Simulation summary

Q: What does r²SCAN+rVV10 give for FeVTe2 [Pmna]?
A: The exfoliation energy is 21.3 meV/Å², the exfoliation energy is 69 meV/atom, the layer work function is 4.64 eV, the layer net moment is 0.99 μB per formula unit and the layer thickness between outermost nuclei is 4.50 Å.

Task: estimate the r²SCAN+rVV10 result for C₉H₁₉O₄PSi [P2₁].
Answer: mean Bader charge (H) 0.07 e, mean Bader charge (Si) 2.96 e, mean Bader charge (P) 3.53 e and mean Bader charge (O) -1.36 e

Task: estimate the r²SCAN shifted to the HSE06 gap result for YCuS₂ [Pnma].
Answer: refractive index at 589 nm (along a) 2.66, refractive index at 589 nm (along b) 2.82 and refractive index at 589 nm (along c) 2.85

Task: estimate the r²SCAN+rVV10 shifted to the HSE06 gap result for CeGdO2I2 [P4mm].
Answer: refractive index at 589 nm (across c) 2.04 and refractive index at 589 nm (along c) 1.96

Q: What does r2SCAN meta-GGA give for Sc₂HfNi₄Si₄ [Immm]?
A: The shear modulus is 109 GPa, the Young's modulus is 266 GPa, the Poisson ratio is 0.23, the density is 6.67 g/cm³, the hydrostatic bulk modulus is 163 GPa and the universal anisotropy index is 0.04.

Task: estimate the r2SCAN meta-GGA result for Sr₃NiGa₃ [C2/m].
Answer: resistivity times mean free path along worst axis 73.8 ×10⁻¹⁶ Ω m²

Q: What does PET-OMat-S (machine-learned potential) give for Ni₃Fe₂Co [Amm2]?
A: The bulk modulus is 146 GPa.

Q: What does r2SCAN meta-GGA give for Sn4(PO4)3 [R3c]?
A: The volume is 17 Å³ per atom.

Q: What does r²SCAN+rVV10 give for CsMnAs [P4/nmm] (at 300 kelvin)?
A: The lattice thermal conductivity is 3.0 W/(m K), the isotopically pure lattice thermal conductivity is 3.0 W/(m K), the lattice thermal conductivity in 100 nm grains is 2.2 W/(m K), the lattice thermal diffusivity is 2.1 mm²/s, the isochoric heat capacity is 1.42 MJ/(m³ K) and the heat capacity weighted anharmonic linewidth percent of frequency is 1.2.

Task: estimate the HSE12s result for C15 CaAl2 [Fd-3m].
Answer: computed band gap 0.0 eV

Q: What does HSE06+D3(BJ) give for Mo2O2Br7Cl [P1] (remark: doubtful)?
A: The hole mass (harmonic mean over directions) is 1.262 m_e.

Q: What does PET-OMAD-S+D3(BJ) (machine-learned potential) give for Mg₄GeSiO₈ [P3m1]?
A: The lowest optical phonon at the zone centre (negative if imaginary) is 121.4 cm⁻¹, the mean lattice thermal conductivity at 300 K is 7.713 W/(m K), the lattice thermal conductivity across the c axis at 300 K is 5.872 W/(m K), the lattice thermal conductivity along the c axis at 300 K is 11.40 W/(m K) and the mean lattice thermal conductivity at 300 K with a single isotope of each element is 7.868 W/(m K).

Task: estimate the r²SCAN+rVV10 result for glassy 39.7Al₂O₃–32.8Lu₂O₃–27.6HfO₂ (mol%) (remark: a learned potential made the glass).
Answer: Cahill-Pohl minimum thermal conductivity at 300 K 0.97 W/(m K), Cahill-Pohl minimum thermal conductivity at high temperature 1.1 W/(m K), longitudinal speed of sound 5.08 km/s and transverse speed of sound 2.74 km/s

Q: What does r2SCAN meta-GGA give for HfNi₃Ge₂ [C2/m]?
A: The mean energy of a set of vacancies is 1.04 eV.

Task: estimate the r2SCAN meta-GGA result for K₃ErSb₂O₆ [P3̄m1].
Answer: electron density of states mass 1.2 m_e, effective density of conduction states at 300 K 3.2e+19 per cm³, distance to the next conduction band 1.12 eV, hole mass 1.3 m_e, hole density of states mass 1.3 m_e and effective density of valence states at 300 K 3.5e+19 per cm³

Task: estimate the r²SCAN+rVV10 result for C9H9N5O [P-1].
Answer: distance to the next valence band 0.01 eV

Task: estimate the r2SCAN meta-GGA result for Sc₃HfN₄ [Pm3̄m].
Answer: density 6.75 g/cm³, energy above competing phases -1 meV/atom, cohesive energy 6.89 eV/atom and states at Fermi level 0.13 per eV per atom

Task: estimate the r²SCAN+rVV10 with HSE06 band edges result for a Br-on-Se substitution in antifluorite disodium selenide (in the growth regime where the defect forms most readily).
Answer: formation energy with Fermi level at valence band top (charge +1) -2.25 eV and formation energy with Fermi level at valence band top (charge 0) 0.71 eV

Task: estimate the r²SCAN+rVV10 with HSE06 band edges result for tetragonal HgI₂(001)/monoclinic As₂Se₃(010).
Answer: valence offset (film less substrate) -0.620 eV and conduction offset (film less substrate) -0.815 eV

Task: estimate the r2SCAN meta-GGA result for La₂Rh₃InGe₄ [P4̄m2].
Answer: unscreened plasma energy of free electrons 4.05 eV, least unscreened plasma energy over polarisations 2.47 eV, lowest plasmon 14.86 eV, sunlight absorbed by an opaque piece 45 %, daylight through a 10 nm film 33 % and width of hyperbolic range 0.00 eV

Q: What does DFT (PBEsol) give for BaCuAs [Cmcm]?
A: The energy of formation is -0.7 eV per atom.

Task: estimate the r2SCAN meta-GGA result for CdBeO₂ [I4̄2d].
Answer: field gradient Vzz (Cd) 12.6 ×10²¹ V/m², field gradient's asymmetry (Cd) 0.00, field gradient Vzz (Be) 0.00 ×10²¹ V/m², field gradient Vzz (O) -1.76 ×10²¹ V/m², field gradient's asymmetry (O) 0.98 and quadrupole coupling size (O) 1.09 MHz

Q: What does r²SCAN+rVV10 shifted to the HSE06 gap give for BiIBr₄ [C2/c]?
A: The onset of direct absorption at 1 per μm is 3.07 eV, the computed onset above band gap is 0.38 eV, the onset of direct absorption at 10 per μm is 3.66 eV, the direct absorption at 589 nm is 0.00 per μm and the efficiency of an ideal solar cell 0.5 μm thick by direct absorption is 3.6 %.

Q: What does r²SCAN+rVV10 give for Rb₃GaSb₂ [Ibam]?
A: The energy of formation is -0.5 eV per atom.

Task: estimate the the Bethe-Salpeter equation (on r²SCAN's bands) result for SmWO3N [P-1].
Answer: binding energy of the lowest singlet exciton by the Bethe-Salpeter equation 0.791 eV, height of the first bright exciton above the lowest singlet 414 meV, separation of the lowest singlet from the first that isn't dark 129 meV, total oscillator strength of the first bright exciton 0.28 per nm³, best-polarised oscillator strength of the first bright exciton 0.8 per nm³ and height of the lowest singlet exciton above the lowest triplet 253.0 meV

Task: estimate the r²SCAN+DMFT at 600 K, paramagnetic result for MnAg₂Au₂ [C2/m] (double counting: following, bands: r2scan, kelvin: 600).
Answer: paramagnet's gap by DMFT 0.0 eV, paramagnet's largest lasting local moment along one axis by DMFT 4.60 μB and largest instantaneous local moment along one axis by DMFT 4.65 μB

Task: estimate the r²SCAN+rVV10 result for Cs₆Ho₂₁S₃₄Cl [C2/m].
Answer: electron mass (at 11° from [101]) 0.55 m_e, electron mass (along b) 0.62 m_e and electron mass (at 9° from [10−1]) 0.67 m_e

Task: estimate the HSE06 hybrid DFT result for a Ti-on-Hf substitution neighboring a S-on-O substitution in monoclinic hafnium(IV) oxide.
Answer: metastable transition level above valence band (+4/+3) 2.72 eV, metastable transition level below conduction band (+4/+3) 2.97 eV, metastable transition level above valence band (+3/+2) 1.02 eV, metastable transition level below conduction band (+3/+2) 4.66 eV, metastable transition level above valence band (+2/+1) 2.63 eV and metastable transition level below conduction band (+2/+1) 3.06 eV

Task: estimate the r2SCAN meta-GGA result for TiPt₃Ga [C2/c].
Answer: mean Bader charge (Ti) 1.62 e, mean Bader charge (Pt) -0.77 e and mean Bader charge (Ga) 0.69 e

Q: What does r²SCAN + SOC give for electrons in Li3N [P6/mmm]?
A: The highest power factor over relaxation time (with a coefficient of at least 100 microvolt per K, 300 K) is 10 ×10¹⁰ W/(m K² s).

Task: estimate the r2SCAN meta-GGA result for CaSc2O4 [Pnma] (at 300 K).
Answer: median speed (heat carriers along the best direction) 3.2 km/s and median lifetime (heat carriers along the best direction) 2.5 ps

Task: estimate the HSE06 + SOC result for conduction-band electrons in Cu₂CdGeSe₄ (copper cadmium germanium selenide) [Pc].
Answer: Seebeck coefficient at 600 K (doping 1e+18 per cm³) -304 μV/K, Seebeck coefficient at 600 K (doping 1e+19 per cm³) -135 μV/K and Seebeck coefficient at 600 K (doping 1e+20 per cm³) -69 μV/K